DFT results

[DFT-PBEsol] Nb2MoCo6Al3 (space group P4/mmm): cell volume V = 146.6 Å³, number of atoms in the cell = 12, volume per atom = 12.22 Å³
[SevenNet-l3i5 (machine-learned potential)] monoclinic Hf₂Zr₃Ti₃N₈ (space group P2/m, #10): cell volume V = 179.1 Å³, number of formula units Z = 1
[DFT-r2SCAN] tetragonal MgPdCuAu (space group I4̄m2, #119): cell volume V (Z = 2) = 119.8 Å³
[DFT-PBE] rhombohedral AgSn₂ (space group R3̄m, #166): cell volume V (hexagonal axes, 9 atoms) = 219.8 Å³, volume per atom = 24.42 Å³
[DFT-r2SCAN] tetragonal CaZn₃S₄ (space group P4̄2₁m, #113): cell volume V (32 atoms) = 661.4 Å³
[r²SCANh] cubic CeIn₃ (space group Pm3̄m, #221): cell volume V (Z = 1) = 104.9 Å³, volume per atom = 26.22 Å³
[DFT (LDA)] antifluorite disodium sulfide (space group Fm3̄m, #225): cell volume V (12 atoms) = 261.0 Å³
[DFT-r2SCAN] tetragonal NaPaF₆ (space group P4₂/m, #84): cell volume V (Z = 2) = 317.1 Å³